Simulation summary

Q: What does r2SCAN+rVV10 give for InBO3(10-14) on an YN(100) substrate?
A: The work of separation (WoS) is 0.87 J/m2, the shortest interatomic distance across the interface is 2.31 Å and the interface dipole barrier is 1.29 eV.

Q: What does r2SCAN+rVV10 give for AlAs2Ba (Immm, orthorhombic)?
A: The worst-axis resistivity scaling figure of merit ρ0 × λ is 186 ×10⁻¹⁶ Ω m².

Q: What does r2SCAN with spin–orbit coupling give for NbO6Ra2Sc (Fm-3m, cubic)?
A: The valence-band spin splitting is 0.00 meV, the spin-splitting parameter α of the valence band is 0.00 eV Å, the magnitude of the conduction-band spin splitting is 0.00 meV and the linear spin-splitting coefficient of the conduction band is 0.00 eV Å.

Q: What does r2SCAN+rVV10 give for Br2CuFRb (P2_1/m, monoclinic)?
A: The average electron effective mass is 6.10 m_0.

Q: What does r2SCAN with HSE06's shift give for a-Se41Si33Ge26 (remark: a learned potential made the glass)?
A: The refractive index at a wavelength of 1550 nm is 3.104.

Q: What does r2SCAN+U give for CaF6LiMo (P4_2nm, tetragonal)?
A: The first-neighbor distance r(Mo–F) is 2.07 Å, the first-neighbor distance r(Li–F) is 2.09 Å and the first-neighbor distance r(Ca–F) is 2.21 Å.

Q: What does r²SCAN give for Ir2Ni2P3Y2 (I-4m2, tetragonal)?
A: The Vzz(Y) is -3.53 ×10²¹ V/m², the asymmetry parameter η of the Y EFG tensor is 0.79, the Vzz(Ni) is -2.96 ×10²¹ V/m², the asymmetry parameter η of the Ni EFG tensor is 0.62, the abs(CQ) for Ni is 11.6 MHz and the highest Ni NQR frequency is 6.16 MHz.

Q: What does r²SCAN give for TiV (Pm)?
A: The heat of formation is 0.02 eV per atom.

Task: estimate the r²SCAN result for Pt2MnGa (I4/mmm) (remark: metallic, and in good metals electrons carry most of the heat).
Answer: B/G 3.31, longitudinal sound velocity 4.28 km/s, vt 1.99 km/s, average sound velocity 2.24 km/s, Debye temperature (ΘD) 272 K and glass limit of κ_lat 0.77 W/m-K

Q: What does dielectric-dependent PBE0 give for a film of a-Si0.9Al0.1O1.42N0.35 on Si3Ge (remark: a learned potential made the glass; this method failed its lab check)?
A: The calculated band gap of the dielectric is 7.212 eV.

Q: What does r²SCAN give for the Be_Si–Al_Si pair in 4H-CSi?
A: The (0/-1) level relative to the valence band maximum is 0.12 eV, the (-1/-2) level relative to the valence band maximum is 0.65 eV and the (-2/-3) level relative to the valence band maximum is 1.37 eV.

Task: estimate the r2SCAN+U result for FeO6PtSr2 (P2_1/c, monoclinic).
Answer: single-axis rms displacement u_rms (Sr, 298 K) 0.085 Å, single-axis rms displacement u_rms (Fe, 298 K) 0.065 Å, single-axis rms displacement u_rms (Pt, 298 K) 0.051 Å and single-axis rms displacement u_rms (O, 298 K) 0.092 Å